Computed values

Task: estimate the HSE06 result for KAgVBr6 [C2, #5].
Answer: largest unsigned sphere-projected magnetic moment among vanadium sites 1.82 μ_B, largest unsigned sphere-projected magnetic moment among silver sites 0.32 μ_B and largest unsigned sphere-projected magnetic moment among bromine sites 0.15 μ_B

Task: estimate the HSE06 result for W2O3I4 [P2/m].
Answer: largest unsigned sphere-projected magnetic moment among tungsten sites 0.40 μ_B

Task: estimate the HSE06 result for NaAcTc2O8 [I-4, #82].
Answer: largest unsigned sphere-projected magnetic moment among technetium sites 0.43 μ_B

Task: estimate the HSE06 result for CsNaUCl6 [P-31c, #163].
Answer: largest unsigned sphere-projected magnetic moment among uranium sites 1.88 μ_B

Q: What does HSE06 give for Cs3Ir2O6 [R-3]?
A: The largest unsigned sphere-projected magnetic moment among iridium sites is 0.79 μ_B and the largest unsigned sphere-projected magnetic moment among oxygen sites is 0.21 μ_B.

Task: estimate the HSE06 result for Sc5NCl8 [C2/m].
Answer: largest unsigned sphere-projected magnetic moment among scandium sites 0.34 μ_B

Task: estimate the HSE06 result for Sr3TiMo2O9 [C2, #5].
Answer: largest unsigned sphere-projected magnetic moment among molybdenum sites 0.94 μ_B

Q: What does HSE06 give for CuNiP2O7 [P-1, #2]?
A: The largest unsigned sphere-projected magnetic moment among nickel sites is 1.75 μ_B and the largest unsigned sphere-projected magnetic moment among copper sites is 0.79 μ_B.